First-principles data

- Ca4Ag3Bi8 [P-4m2]: r2SCAN density of states within about 0.4 eV of the Fermi energy 0.584 states/eV per atom
- Co2ZrSiGe [Cmmm], 1 + 1 superlattice: rSCAN density of states within about 0.4 eV of the Fermi energy 0.575 states/eV per atom
- Ti8NiHg3 [P4/mmm], same cell size and shape as Ti8NiZn3: r²SCAN+rVV10 density of states within about 0.4 eV of the Fermi energy 0.840 states/eV per atom
- Cu5Au5Sn2 [P2], at p = 10 GPa: r²SCAN+SOC density of states within about 0.4 eV of the Fermi energy 0.268 states/eV per atom
- Rh2Co5 [R-3m], Ir substituting for Co (site 1 of 3), 20% Ir: r2SCAN density of states within about 0.4 eV of the Fermi energy 1.066 states/eV per atom, spin polarization P close to the Fermi level -42.08 %, total spin magnetic moment of the cell 8.941 μ_B, highest spin magnetic moment among all atomic sites 2.082 μ_B
- Cu2GeTe3 [Cm]: PBEsol density of states within about 0.4 eV of the Fermi energy 0.408 states/eV per atom
- Fe2TlS2 [I4/mmm], Ni substituting for Fe, 1 in 10: LDA density of states within about 0.4 eV of the Fermi energy 0.694 states/eV per atom
- Pd2PtNi9 [P4/mmm], same cell size and shape as Fe2PtNi9: v2-sregTM density of states within about 0.4 eV of the Fermi energy 1.217 states/eV per atom, spin polarization P close to the Fermi level -65.01 %, highest spin magnetic moment among all atomic sites 0.748 μ_B
- VO2 [Pbcn]: PBEsol density of states within about 0.4 eV of the Fermi energy 0.490 states/eV per atom, spin polarization P close to the Fermi level 86.52 %, highest spin magnetic moment among all atomic sites 1.065 μ_B
- In7N3P3As [Cm]: LDA density of states within about 0.4 eV of the Fermi energy 0.054 states/eV per atom
- Nb6PtAg [Pm-3], point defect Cu_Pt, sublattice concentration 1/4: r2SCAN density of states within about 0.4 eV of the Fermi energy 1.008 states/eV per atom
- Y8Ge3SbTe4 [R-3m]: rev-vdW-DF2 density of states within about 0.4 eV of the Fermi energy 0.231 states/eV per atom
- ordered YGa1.5Al1.5 [R-3m], point defect Y_Al[0], 32-atom supercell: PBEsol density of states within about 0.4 eV of the Fermi energy 0.391 states/eV per atom
- Mg2Ti4CN [P-3m1], point defect P_C, sublattice concentration 1/4: AM05 density of states within about 0.4 eV of the Fermi energy 0.729 states/eV per atom
- NbFeCo4 [F-43m], point defect Co_Fe[0], 24-atom supercell: PBEsol density of states within about 0.4 eV of the Fermi energy 1.300 states/eV per atom, spin polarization P close to the Fermi level -54.92 %, total spin magnetic moment of the cell 24.19 μ_B, highest spin magnetic moment among all atomic sites 2.627 μ_B
- ZnSnS2 [Pmc2_1]: rVV10 density of states within about 0.4 eV of the Fermi energy 0.030 states/eV per atom, shear modulus (VRH average) 14.50 GPa, Young's modulus (Voigt–Reuss–Hill average) 35.98 GPa, max. Γ phonon freq. (computed cell) 309.4 cm-1, VRH Poisson's ratio 0.240
- rock-salt HfC: v2-sregTM density of states within about 0.4 eV of the Fermi energy 0.140 states/eV per atom
- Mo2C [P-31m], point defect Pb_Mo, sublattice concentration 1/18: HSE06 density of states within about 0.4 eV of the Fermi energy 0.441 states/eV per atom
- NiAg8 [I4/mmm]: PBEsol density of states within about 0.4 eV of the Fermi energy 0.423 states/eV per atom
- Ir3B2 [Fdd2], point defect N_i[0], 30-atom supercell: r2SCAN density of states within about 0.4 eV of the Fermi energy 0.450 states/eV per atom
- Hf3PdNiAuAl3 [P3], point defect H_i[0], 27-atom supercell: r²SCAN+SOC density of states within about 0.4 eV of the Fermi energy 0.435 states/eV per atom
- Rh2AgSe4 [I4_1/amd], point defect Rh_i[0], 28-atom supercell: PBEsol density of states within about 0.4 eV of the Fermi energy 0.372 states/eV per atom
- SrMg4Y3 [P4/mmm]: r2SCAN density of states within about 0.4 eV of the Fermi energy 0.928 states/eV per atom
- Ba3MgO [Pm-3m]: HSE06 density of states within about 0.4 eV of the Fermi energy 0.750 states/eV per atom
- Sc4P3S [Cmmm]: r2SCAN density of states within about 0.4 eV of the Fermi energy 0.234 states/eV per atom, shear modulus (VRH average) 74.36 GPa, Young's modulus (Voigt–Reuss–Hill average) 180.1 GPa, VRH Poisson's ratio 0.211, polycrystalline longitudinal elastic wave velocity vl 7.706 km s⁻¹, polycrystalline transverse sound velocity 4.665 km s⁻¹
- Ti3VS3Se5 [P3m1]: r²SCAN+D3(BJ) (remark: doubtful: the average over energy may be far from the value at the Fermi level itself, and can even change the other way) density of states within about 0.4 eV of the Fermi energy 0.344 states/eV per atom
- IrCu7 [P4/mmm], neutral Cu vacancy (site 2 of 4), 32-atom cell: PBEsol density of states within about 0.4 eV of the Fermi energy 0.630 states/eV per atom
- D022 TiAl3, point defect Fe_Ti, sublattice concentration 1/9: r²SCAN+rVV10 density of states within about 0.4 eV of the Fermi energy 0.411 states/eV per atom, spin polarization P close to the Fermi level -0.43 %, total spin magnetic moment of the cell 2.732 μ_B, highest spin magnetic moment among all atomic sites 2.481 μ_B
- Zr8Pt2AgAu [I4/mmm], (100) plane strained biaxially by -1.6%: r2SCAN density of states within about 0.4 eV of the Fermi energy 0.590 states/eV per atom, strain energy 5.742 meV per atom, mean in-plane stress σ∥ (positive = tensile) -2.802 GPa
- NbO [Pm-3m], point defect F_O, sublattice concentration 1/12: PBEsol density of states within about 0.4 eV of the Fermi energy 0.469 states/eV per atom
- WSnS4 [Cm]: SCAN+rVV10 density of states within about 0.4 eV of the Fermi energy 0.303 states/eV per atom
- C4N5S3 [P-1], uniaxial [010] strain of +2%: r²SCAN+D4 density of states within about 0.4 eV of the Fermi energy 0.181 states/eV per atom, strain energy 0.386 meV per atom, axial stress under uniaxial loading (tensile positive) 0.460 GPa